First-principles data

hexagonal Nb₂Pb₁₅Se₃ (niobium lead selenide) in P-6m2, No. 187 by DFT (r2SCAN) => volume of the conventional unit cell (20 atoms) 571.0 Å³
monoclinic AsCaLi₂P in Cm, No. 8 by PET-OMat-S (machine-learned potential) => volume of the conventional unit cell (30 atoms) 545.0 Å³, volume per atom 18.17 Å³
orthorhombic ScCoC₂ (scandium cobalt carbide) in Amm2, No. 38 by hybrid DFT (HSE06) => volume of the conventional unit cell 82.23 Å³, number of formula units Z 2
orthorhombic Ti₃Ge (titanium germanide) in Cmcm, No. 63 by DFT (LDA) => volume of the conventional unit cell (16 atoms) 241.1 Å³
BiTaO4 in I41/amd by DFT (PBEsol) => volume of the conventional unit cell (24 atoms) 375.6 Å³
trigonal Li₅Zn₆Sc₃S₁₃ (lithium zinc scandium sulfide) in P3m1, No. 156 by DFT (r2SCAN) => volume of the conventional unit cell 493.3 Å³, number of atoms in the cell 27
trigonal BaBeSe₂ (barium beryllium selenide) in P3m1, No. 156 by DFT (PBEsol) => volume of the conventional unit cell 114.6 Å³, number of formula units Z 1
cubic Cu₂Se (copper selenide) in Pn-3m, No. 224 by PET-OMAD-S (machine-learned potential) => volume of the conventional unit cell (6 atoms) 135.7 Å³
La4AlSi3 in Pmm2 by DFT (r2SCAN) => volume of the conventional unit cell (8 atoms) 215.0 Å³, volume per atom 26.88 Å³
beta-P₄Ru by DFT (PBE) => volume of the conventional unit cell (Z = 3) 236.5 Å³
monoclinic Cd₂Se₃TeZn₂ in C2, No. 5 by r2SCAN+rVV10 => volume of the conventional unit cell 425.8 Å³, number of atoms in the cell 16, volume per atom 26.61 Å³
triclinic In₂AlGa₃P₆ (indium aluminum gallium phosphide) in P1, No. 1 by MACE-MPA-0 (machine-learned potential) => volume of the conventional unit cell 272.7 Å³, number of atoms in the cell 12, volume per atom 22.73 Å³
orthorhombic Ca₃C (calcium carbide) in Cmme, No. 67 by DFT (PBEsol) => volume of the conventional unit cell 437.8 Å³, number of formula units Z 4
hexagonal KMgSb (potassium magnesium antimonide) in P6₃mc, No. 186 by DFT (PBEsol) => volume of the conventional unit cell 232.8 Å³, number of atoms in the cell 6
orthorhombic Mg₃Ga₂Ge₃ (magnesium gallium germanide) in Pnma, No. 62 by DFT (r2SCAN) => volume of the conventional unit cell (Z = 4) 620.5 Å³
hexagonal Sc-Pt-Sn compound ScPtSn in P-62m, No. 189 by DFT (PBE) => volume of the conventional unit cell 178.9 Å³, number of atoms in the cell 9, volume per atom 19.88 Å³